We ran r2SCAN with HSE06's shift on glassy Ga24.8Al15.2O60 (remark: a learned potential made the glass) and found that its refractive index at 633 nm is 1.812.
We ran r2SCAN with HSE06's shift on amorphous In75Si25 oxide (remark: a learned potential made the glass) and found that its refractive index at 633 nm is 1.930.
When glassy Sn23.3Si10O66.7 is calculated with r2SCAN with HSE06's shift (remark: a learned potential made the glass), the refractive index at 633 nm is 1.906.
When glassy Zn16.4Ga13.1In6.7Sn5.9O57.9 is calculated with r2SCAN with HSE06's shift (remark: a learned potential made the glass), the refractive index at 633 nm is 2.041.
We ran r2SCAN with HSE06's shift on glassy In27.7Hf10.2O62 (remark: a learned potential made the glass) and found that its refractive index at 633 nm is 2.104.
We ran r2SCAN with HSE06's shift on glassy Zn36.5Mg13.5O50 (remark: a learned potential made the glass) and found that its refractive index at 633 nm is 1.956.
We ran r2SCAN with HSE06's shift on glassy Zn29.4Ga14.2In2.3O54.1 (remark: a learned potential made the glass) and found that its refractive index at 633 nm is 2.005.
When amorphous Zn35Sn30In20Si15 oxide is calculated with r2SCAN with HSE06's shift (remark: a learned potential made the glass), the refractive index at 633 nm is 1.962.
When glassy In27.7Sn7.1Zn4.7O60.5 is calculated with r2SCAN with HSE06's shift (remark: a learned potential made the glass), the refractive index at 633 nm is 2.143.
When glassy SiB:H (12 at.% Si, 60 at.% B and 28 at.% H, mass density 1.875 g cm⁻³) is calculated with r2SCAN with HSE06's shift (remark: a learned potential made the glass; this method failed a lab check: refractive index), the refractive index at 633 nm is 2.799.
We ran r2SCAN with HSE06's shift on glassy In26.4Ge9.1Zr2.3O62.3 (remark: a learned potential made the glass) and found that its refractive index at 633 nm is 2.028.
We ran r2SCAN with HSE06's shift on amorphous Si64H25C11 at 2.160 g/cm³ (remark: a learned potential made the glass; this method failed a lab check: refractive index) and found that its refractive index at 633 nm is 3.636.